Q: What does HSE06 hybrid DFT give for Au2BaSnTe4 (I222)?
A: The ΔE_f is -0.66 eV/atom.

Task: estimate the r2SCAN meta-GGA result for K6BrF5 (C2/m).
Answer: ΔE_f -2.71 eV/atom

Q: What does r2SCAN meta-GGA give for Co3Ti2Y (P4/mmm)?
A: The ΔE_f is -0.27 eV/atom.

Task: estimate the BLYP result for hexagonal B2Hf.
Answer: ΔE_f -0.87 eV/atom
Experiment gives it a formation enthalpy of -80 kcal/mol (298 K).

Q: What does r2SCAN meta-GGA give for NiY2Zn (Fm-3m)?
A: The ΔE_f is -0.35 eV/atom.

Q: What does r2SCAN meta-GGA give for AuRu3Sc (P21/c)?
A: The ΔE_f is -0.33 eV/atom.

Q: What does SevenNet-l3i5 (machine-learned potential) give for Cu5NiPt4 (C2/m)?
A: The ΔE_f is -0.14 eV/atom.

Task: estimate the DFT-LDA result for AgGa2W (P4/mmm).
Answer: ΔE_f 0.16 eV/atom